Task: estimate the HSE06 result for triclinic Ag2CdGa2S8Zn3 [P1] (at a pressure of 8 GPa).
Answer: longest center-to-vertex distance in the Ag coordination polyhedron 2.484 Å and relative volume change -9.016 %